DFT results

formula  space group  functional  result
Na<sub>4</sub>Se<sub>3</sub>S  P3m1, no. 156  DFT (r2SCAN)  splitting of the top two valence bands 0.00 eV
TaVGe  P4/nmm, no. 129  DFT (r2SCAN)  ε<sub>2</sub> at 0.5 eV excluding the intraband (Drude) term 110; ε<sub>2</sub> at 0.75 eV excluding the intraband (Drude) term 50; ε<sub>2</sub> at 1 eV excluding the intraband (Drude) term 28; ε<sub>2</sub> at 1.25 eV excluding the intraband (Drude) term 27; ε<sub>2</sub> at 1.5 eV excluding the intraband (Drude) term 24; ε<sub>2</sub> at 2 eV excluding the intraband (Drude) term 26